crystal; symmetry; method; result
tetragonal Cr3CoIr4; I4/mmm, No. 139; DFT-r2SCAN; "number of electrons in occupied 3d states per Cr atom 5.0; EF-referenced center of mass of the occupied Cr 3d partial DOS -2.21 eV; number of electrons in occupied 3d states per Co atom 7.6; EF-referenced center of mass of the occupied Co 3d partial DOS -2.76 eV; number of electrons in occupied 5d states per Ir atom 7.9; EF-referenced center of mass of the occupied Ir 5d partial DOS -3.43 eV"
delta-TaN; Fm-3m, No. 225; DFT-r2SCAN; closest Ta–N contact distance 2.20 Å
BeZn2STeSe; C2; RS-DDH; calculated bandgap energy 2.71 eV
hexagonal LuHI2; P63/mmc, No. 194; r²SCAN+rVV10; "energy above the convex hull 0.0 meV atom⁻¹; cohesive energy 3.74 eV atom⁻¹; ρ_calc 7.04 g/cm^3; formation energy with SOC -1.262 eV atom⁻¹"